According to r2SCAN, ClCu<sub>2</sub>I<sub>3</sub>Zn (Cm, #8) has an average distance d<sub>avg</sub> from I to the 3 nearest atoms of 2.608 angstrom and an average distance d<sub>avg</sub> from Cl to the 3 nearest atoms of 2.364 angstrom.